Formula; Symmetry; System; Theory; Remark; Result
GeCu2O4; C2/c; -1.2% strain applied along the [100] axis; HSE; -; lowest optical phonon frequency at Γ (imaginary shown as negative) 114.3 1/cm
Ba2IrZnO6; Fm-3m; at 3 GPa; GGA-PBEsol; not the ground state; lowest optical phonon frequency at Γ (imaginary shown as negative) 108.6 1/cm
AlLa2; C2/c; -; GGA-PBEsol; -; lowest optical phonon frequency at Γ (imaginary shown as negative) 24.50 1/cm
CGe2Si5; I-42m; +0.75% shear, axes [110] and [001]; HSE; -; lowest optical phonon frequency at Γ (imaginary shown as negative) 155.5 1/cm
ScZrRuRh; F-43m; -; PET-OMat-S (machine-learned potential); -; lowest optical phonon frequency at Γ (imaginary shown as negative) 159.8 1/cm
SrRu2O6; P-31m; +1.5% shear, axes [1-100] and [0001]; PET-OMAD-S (machine-learned potential); -; lowest optical phonon frequency at Γ (imaginary shown as negative) 121.3 1/cm
chalcopyrite ZnSiSb2; -; biaxial ε_∥ = +0.5%, (100) plane; HSE; -; lowest optical phonon frequency at Γ (imaginary shown as negative) 59.98 1/cm
Rb2HgF6; Fm-3m; -; r²SCAN; -; lowest optical phonon frequency at Γ (imaginary shown as negative) 69.43 1/cm
Tl3TeBr; C2/m; -; HSE; -; lowest optical phonon frequency at Γ (imaginary shown as negative) 13.20 1/cm
VCu7; Fm-3m; -; PET-OMat-S (machine-learned potential); -; lowest optical phonon frequency at Γ (imaginary shown as negative) 92.78 1/cm
BaIrNiGa; R3m; -; GGA-PBEsol; -; "lowest optical phonon frequency at Γ (imaginary shown as negative) 56.26 1/cm; phonon-limited basal-plane resistivity at 300 K 59.61 μΩ cm; phonon-induced electrical resistivity in the c direction at 300 K 284.0 μΩ cm; λ_ep 0.339; conduction-electron mean free path at 300 K 3.824 nm"
Al4NP2As; P-4m2; -; GGA-PBEsol; -; lowest optical phonon frequency at Γ (imaginary shown as negative) 81.97 1/cm
Cu2ZnSnS3Se; P1; uniaxial ε_[010] = +2%, ε_⊥ = 0; GGA-PBEsol; -; lowest optical phonon frequency at Γ (imaginary shown as negative) 70.36 1/cm
ZnSc4C2S; P-6m2; -; GGA-PBEsol; -; lowest optical phonon frequency at Γ (imaginary shown as negative) 74.22 1/cm
WMoRu4Cu2; Amm2; -; PET-OMAD-S (machine-learned potential); -; lowest optical phonon frequency at Γ (imaginary shown as negative) 81.93 1/cm
Rh3AsP; I2_12_12_1; biaxial ε_∥ = +2.4%, (100) plane; GGA-PBEsol; -; lowest optical phonon frequency at Γ (imaginary shown as negative) -85.91 1/cm